Q: What does DFT-r2SCAN give for CaGeSe$_{2}$ (Pmc2$_{1}$, No. 26)?
A: The energy separation between the two highest valence bands is 0.04 eV.